[HSE] PbTi3O7 (space group #11), [010] axis strained uniaxially by -3%: calculated bandgap energy = 3.22 eV
[HSE] TiTaVO6 (space group #102): calculated bandgap energy = 2.68 eV